Simulation summary

## Sr2LiAgIn4Sn2 (Amm2), 1 + 1 superlattice
PET-OMat-S (machine-learned potential) results
formation energy from the elements: -0.4 eV atom⁻¹

## V2O3F (Cmcm)
r2SCAN+U results
remark: without LO-TO splitting
highest Γ-point phonon frequency: 821 cm^-1

## MnCu3 (Pm-3m)
r²SCAN results
maximum local magnetic moment: 3.94 Bohr magnetons
saturation magnetization: 0.00 T
spin polarization ratio at the Fermi energy (absolute value): 0.00 %
energy advantage of parallel spin alignment over the best alternative arrangement: -58 meV per magnetic atom

## Cs6H5I (C2/m)
r2SCAN+rVV10 results
formation energy from the elements: -0.5 eV atom⁻¹